Computed values

crystal; symmetry; case; theory; remark; result
molybdenite (MoS2); #194; pair made of Mo-site Nb and S-site O; DFT (r2SCAN); -; "lowest energy found at a separation of 3.98 Å relative to the nearest-neighbor pair (charge state -1) 0.21 eV; lowest energy found at a separation of 4.61 Å relative to the nearest-neighbor pair (charge state -1) 0.24 eV; lowest energy found at a separation of 5.08 Å relative to the nearest-neighbor pair (charge state -1) 0.19 eV"
BaHo4Si5O17; #11; -; DFT (r2SCAN); -; bulk modulus 123 GPa
scheelite LuVO4; -; shear strain of +1.5% between the [100] and [001] directions; PET-OMat-S (machine-learned potential); -; "ΔE vs. the undeformed cell 0.414 meV atom⁻¹; tangential stress 0.786 GPa"
InGaN2; #122; -; DFT (r2SCAN); signs depend on the cell's orientation; "electronic contribution to the Pockels coefficient r41 0.08 pm/V; electronic contribution to the Pockels coefficient r63 0.08 pm/V"
CdZn2Te3; #9; Cd-site Li; DD-RSH-CAM; -; "transition level ε(0/-1) measured from the VBM 0.06 eV; transition level ε(0/-1) measured down from the CBM 2.40 eV"
BaAg2F8; I-4; -; DFT (r2SCAN); -; "ΔE_hull 0.0 meV atom⁻¹; cohesive energy of the solid 3.41 eV/atom; density ρ 4.90 g/cm^3"
Nb12RuAl3; Pmmm; -; DFT (r2SCAN); -; ΔH_f -0.25 eV/atom
Rb2CoNp3O12; #166; -; DFT (r2SCAN); -; "hole effective density of states (Nv) at 300 K 2.3e+21 cm⁻³; valence-band separation E_v1 − E_v2 within the VBM spin channel 0.00 eV; E_VBM − E_VBM(opposite spin) 0.01 eV"